First-principles data

| crystal | space group | method | remark | result |
|---|---|---|---|---|
| GeSi2N4 | P21/m | r2SCAN | - | unit-cell volume 154.4 Å³; number of atoms in the cell 14; volume per atom 11.03 Å³ |
| Ca5Au2 | C2/c, #15 | r2SCAN | - | volume of the conventional unit cell 887.6 Å³; number of atoms in the cell 28 |
| tetragonal PbTiO3 | P4mm | PET-OMAD-S+D3(BJ) (machine-learned potential) | doubtful: it relaxed to a cell whose proportions differ from the given one's by over 8% | volume of the conventional unit cell 60.28 Å³; number of atoms in the cell 5; volume per atom 12.06 Å³ |
| H4BIO4 | P21, #4 | r²SCAN+D4 | - | cell volume (20 atoms) 266.0 Å³; volume per atom 13.30 Å³ |